First-principles data

Crystal, Symmetry, Method, Remark, net spin moment [Bohr magnetons per atom]
Sr3MgCo2O6, "C2, No. 5", HSE06 hybrid DFT, not the ground state, 0.50
delafossite CuCoO2, R-3m, r2SCAN+U, -, 0.00
CoSnCl6, "R-3, No. 148", MN15, -, 0.38
TiBr2F, Immm, r2SCAN+U+rVV10, -, 0.00
Fe4Ir3Ga, "R-3m, No. 166", r2SCAN meta-GGA, -, 1.77
Hf3Co4Be7Si, "Fm-3m, No. 225", r2SCAN meta-GGA, the magnetic order is undecided, 0.00
LiSr2CuAs2, "P-6m2, No. 187", r2SCAN+rVV10, -, 0.00
mullite-type Bi2Ga4O9, -, HSE06 hybrid DFT, -, 0.00
V6CoPt, "Pm-3, No. 200", r2SCAN meta-GGA, -, 0.10
LuZrTi4Co6, "I4/mmm, No. 139", rMS-RPBEl, -, 0.42
Y6NiSe3S2, "C2/m, No. 12", r2SCAN meta-GGA, -, 0.00
TaFePd4, "Cmmm, No. 65", r2SCAN meta-GGA, -, 0.00
BaLaZn2Si2, "P-3m1, No. 164", r2SCAN meta-GGA, -, 0.00
Cr(BF4)F2, "P21/m, No. 11", r2SCAN+U, the magnetic order is undecided, 0.38
Sc3SeS2, P-3m1, r2SCAN meta-GGA, -, 0.00
ScZr6TaC8, Fm-3m, r2SCAN meta-GGA, -, 0.00